LuScAs₂O₈ (#119)
functional: LDA
conventional cell volume (24 atoms): 283.2 Å³
volume per atom: 11.80 Å³

Cs₂LiGeCl₅ (#36)
functional: r²SCAN+rVV10
conventional cell volume (36 atoms): 1085 Å³
volume per atom: 30.14 Å³

LaZnGe₂Si (#107)
functional: MACE-MPA-0 (machine-learned potential)
conventional cell volume (10 atoms): 207.4 Å³

ZnPdF₆ (#148)
functional: r²SCAN+rVV10
conventional cell volume (hexagonal axes, Z = 3): 280.3 Å³

corundum-type indium sesquioxide (#167)
functional: LDA
conventional cell volume (hexagonal axes): 377.1 Å³
number of formula units Z: 6

manganese monoantimonide (#194)
functional: MACE-MPA-0 (machine-learned potential)
conventional cell volume (Z = 2): 80.74 Å³

NbPd₇Sb₂ (#139)
functional: r²SCAN
conventional cell volume: 353.8 Å³
number of formula units Z: 2

MgGeSe₂ (#99)
functional: rVV10
conventional cell volume: 105.1 Å³
number of atoms in the cell: 4
volume per atom: 26.28 Å³

Pd₈Ge₃Si (#25)
functional: PBEsol
conventional cell volume: 173.3 Å³
number of formula units Z: 1
volume per atom: 14.45 Å³

brenkite (Ca₂(CO₃)F₂)
functional: r²SCAN+rVV10
conventional cell volume (32 atoms): 366.7 Å³

LiNbPt₂ (#123)
functional: SCAN+rVV10
conventional cell volume (4 atoms): 55.47 Å³
volume per atom: 13.87 Å³

TaFePtPd (#119)
functional: LDA
conventional cell volume: 112.1 Å³
number of formula units Z: 2

Ag₅PO₄Se (#129)
functional: PBEsol
conventional cell volume (Z = 2): 332.0 Å³
volume per atom: 15.09 Å³

LiO₂Cl (#138)
functional: HSE06+D3
conventional cell volume (Z = 4): 224.6 Å³

Sn₂Ge₃Si₃ (#156)
functional: RPBE
conventional cell volume (8 atoms): 211.3 Å³
volume per atom: 26.42 Å³

Sc₅Co₂In₄ (#55)
functional: r²SCAN
conventional cell volume: 434.3 Å³
number of atoms in the cell: 22
volume per atom: 19.74 Å³

La₂Ir₂I (#194)
functional: PET-OMat-S (machine-learned potential)
conventional cell volume (Z = 2): 295.0 Å³

ScAuH₂F₂ (#160)
functional: rev-vdW-DF2
conventional cell volume (hexagonal axes): 244.7 Å³
number of formula units Z: 3

GaBNAs (#31)
functional: PBEsol
conventional cell volume: 100.5 Å³
number of atoms in the cell: 8
volume per atom: 12.56 Å³

Mg₂PbSnSe₄ (#25)
functional: MACE-MPA-0 (machine-learned potential)
conventional cell volume (Z = 1): 201.7 Å³

Fe₇Ge (#225)
functional: r²SCAN
conventional cell volume: 389.8 Å³
number of atoms in the cell: 32
volume per atom: 12.18 Å³

PbPuV₂O₈ (#12)
functional: r²SCAN+U
conventional cell volume (24 atoms): 392.4 Å³
volume per atom: 16.35 Å³

CeO (Fm-3m)
functional: r²SCAN
conventional cell volume: 125.9 Å³
number of atoms in the cell: 8
volume per atom: 15.74 Å³

Pb2H3Br (P-3m1)
functional: LDA
conventional cell volume: 98.42 Å³
number of formula units Z: 1

RbTlGeCl₅Br (#44)
functional: B3PW91
conventional cell volume (Z = 2): 539.5 Å³
volume per atom: 29.97 Å³

CaBe₂N₂ (#140)
functional: r²SCAN
conventional cell volume: 209.6 Å³
number of atoms in the cell: 20

Sn₃Te₄ (#65)
functional: r²SCAN
conventional cell volume (14 atoms): 469.4 Å³
volume per atom: 33.53 Å³

Cs2PdCl2F3 (I4/mmm)
functional: r²SCAN
conventional cell volume: 880.0 Å³
number of atoms in the cell: 32

SnZn₅SeTe₅ (#8)
functional: r²SCAN
conventional cell volume: 696.8 Å³
number of atoms in the cell: 24
volume per atom: 29.03 Å³

wurtzite indium monoarsenide
functional: PBEsol
conventional cell volume (4 atoms): 112.8 Å³

Mg5S3Se2 (R3m)
functional: LDA
conventional cell volume (hexagonal axes): 712.9 Å³
number of atoms in the cell: 30

La₆MnZnN₂ (#139)
functional: MACE-MPA-0 (machine-learned potential)
conventional cell volume (Z = 2): 493.8 Å³
volume per atom: 24.69 Å³